compound  space group  method  result
C8H8N2O2  P-1, no. 2  r2SCAN+rVV10  unit cell volume (40 atoms) 338.0 Å³
SnMoO2S2  P3m1  r2SCAN+rVV10  unit cell volume (Z = 1) 93.72 Å³